{"formula": "nickel oxide", "sg": "R-3m", "case": "under uniaxial strain of -0.75% in the [1-100] direction", "xc": "RS-DDH", "net magnetic moment [μB/atom]": 0.00}
{"formula": "Li4CoCrO6", "sg": "C2", "xc": "r²SCAN+U", "net magnetic moment [μB/atom]": 0.25}
{"formula": "Sr3CoPtO6", "sg": "R-3c", "xc": "EV93", "net magnetic moment [μB/atom]": 0.27}
{"formula": "Ti3Te2O12", "sg": "P-3", "xc": "r²SCAN", "net magnetic moment [μB/atom]": 0.00}
{"formula": "Sr5Au2Ga", "sg": "I4/mcm", "xc": "r²SCAN", "net magnetic moment [μB/atom]": 0.03}
{"formula": "stillwellite (CeSiBO5)", "sg": "P31", "xc": "r²SCAN+U", "net magnetic moment [μB/atom]": 0.12}
{"formula": "Na2Mn3I2Cl6", "sg": "R-3m", "xc": "r²SCAN+U+rVV10", "net magnetic moment [μB/atom]": 0.00}
{"formula": "CaCoC", "sg": "P21/c", "xc": "r²SCAN", "net magnetic moment [μB/atom]": 0.00}
{"formula": "Mg2RuH4", "sg": "Cmcm", "xc": "r²SCAN", "net magnetic moment [μB/atom]": 0.00}
{"formula": "ScVN", "sg": "P4/nmm", "xc": "r²SCAN", "net magnetic moment [μB/atom]": 0.11}
{"formula": "Gd3Mg3HgIn2", "sg": "P-62m", "xc": "r²SCAN", "net magnetic moment [μB/atom]": 0.00}
{"formula": "Mn3Cr3Ti2O16", "sg": "P1", "xc": "r²SCAN+U", "net magnetic moment [μB/atom]": 0.62}